Simulation summary

We ran PBEsol on a (1 0 1)-oriented MnCaSb<sub>2</sub> surface (space group P4/nmm) (7.9 Å thick film) (remark: not the ground state) and found that its average nearest-neighbour interatomic distance is 2.744 angstrom, its slab thickness d between the centres of the outermost atoms is 6.393 angstrom and its shortest interatomic distance is 2.416 angstrom.

We ran r²SCAN+D3(BJ) on germanium monophosphide (GeP) (space group R-3m) (using the SiP cell parameters) and found that its average nearest-neighbour interatomic distance is 2.298 angstrom and its Ge-site bond length averaged over the 4 nearest neighbours is 2.331 angstrom.

We ran r2SCAN on titanium (Ti) (space group R-3m) (+1.6% axial strain along [1-100] at fixed cross-section) and found that its average nearest-neighbour interatomic distance is 2.878 angstrom, its minimum distance from Ti to its nearest neighbors is 2.878 angstrom and its distance from titanium to the furthest atom in its first coordination sphere is 2.962 angstrom.

When 1T-niobium(IV) telluride (-1.5% axial strain along [1-100] at fixed cross-section) is calculated with r²SCAN+D3(BJ), the average nearest-neighbour interatomic distance is 2.785 angstrom, the minimum distance from Nb to its nearest neighbors is 2.785 angstrom and the distance from niobium to the furthest atom in its first coordination sphere is 2.793 angstrom.